We ran MACE-MPA-0 (machine-learned potential) on Mg2InO4 in I4/mmm and found that its conventional cell volume is 189.5 Å³ and its number of formula units Z is 2.
We ran CHGNet 0.3.0 (machine-learned potential) on B2 CoAl and found that its conventional cell volume is 23.25 Å³ and its number of atoms in the cell is 2.
When tetragonal Sr2Ir3ZnSn4 in P-4m2, tetragonal is calculated with r2SCAN, the conventional cell volume (10 atoms) is 226.8 Å³.
We ran HSE06+D3 on rhombohedral AlGaSSe2 in R3m, rhombohedral and found that its conventional cell volume (hexagonal axes, Z = 3) is 330.3 Å³ and its volume per atom is 22.02 Å³.
When orthorhombic Na2AuBi in Cmcm, orthorhombic is calculated with r2SCAN, the conventional cell volume is 427.1 Å³ and the number of formula units Z is 4.
When orthorhombic Ca3PbSe4 in Pmmm, orthorhombic is calculated with r2SCAN, the conventional cell volume is 217.0 Å³ and the number of atoms in the cell is 8.
When B1 BaS is calculated with LDA, the conventional cell volume is 248.1 Å³ and the number of formula units Z is 4.
When KCN in C2/m is calculated with r2SCAN, the conventional cell volume is 437.5 Å³ and the number of formula units Z is 8.